First-principles data

MnPt$_{2}$Al in #123, (110) face, 4.0 Å film by HSE06 (remark: not the ground state; doubtful) => spin polarization near E$_{F}$ -10.99 %
Mn2CoSn in F-43m, +2% biaxial strain in the (111) plane by optB88-vdW (remark: doubtful: the run may have ended in a false, metastable or unconverged electronic or spin state) => spin polarization near E$_{F}$ -58.60 %, largest atomic spin magnetic moment 3.389 μ_B
Co$_{2}$PdNi in #119, (100) face, 3.6 Å film by PBEsol (remark: doubtful) => spin polarization near E$_{F}$ -71.88 %